Computed values

Task: estimate the DFT (PBEsol) result for ordered Na<sub>0.25</sub>Li<sub>0.75</sub>Cl in No. 44.
Answer: harmonic average of the effective mass of holes over crystal directions 1.200 m_0, modulus of rigidity (Hill average) 7.34 GPa, Hill Young's modulus E<sub>H</sub> 20.07 GPa, ω<sub>max</sub>(Γ) of the simulation cell 383.9 cm⁻¹, ν<sub>VRH</sub> 0.368 and speed of sound (longitudinal, polycrystalline) 4.389 km s⁻¹

Task: estimate the HSE06 hybrid DFT result for Au1 Ir1 S2 in No. 13.
Answer: calculated minimum vertical gap between the valence and conduction bands 1.28 eV, calculated E<sub>g</sub>^SOC 1.27 eV and calculated direct gap E<sub>g</sub>,dir with spin-orbit coupling included 1.27 eV

Task: estimate the HSE06 hybrid DFT result for a (10-10)-oriented As2 Ir1 Sc6 surface in No. 189 (12.6 Å film).
Answer: density of electronic states g(E) within roughly 0.2 eV on either side of the Fermi level 0.671 states/eV per atom

Q: What does r2SCAN meta-GGA give for tetragonal cesium pertechnetate?
A: The effective mass of holes in the a–b plane is 11 m_0 and the hole effective mass along the c axis is 22 m_0.

Q: What does r2SCAN+rVV10 give for Al13 Be5 C4 N11 in No. 156?
A: The E<sub>f</sub> is -1.18 eV per atom.

Q: What does PBEsol+D3 give for Mg1 Se1 Te1 Zn1 in No. 160 (+0.8% biaxial strain in the (0001) plane)?
A: The calculated E<sub>g</sub> is 1.47 eV.

Q: What does MACE-MPA-0 (machine-learned potential) give for As4 Nb1 Ta1 Ti4 Zr2 in No. 38?
A: The E<sub>f</sub> is -0.79 eV per atom.

Q: What does r2SCAN with HSE06 band edges give for Sn substituting for In in Ba1 F6 Ga1 In1 in No. 156 (remark: further charges may be stable)?
A: The (+/-) thermodynamic transition level above the valence band edge is 3.00 eV and the (+/-) thermodynamic transition level below the conduction band edge is 1.82 eV.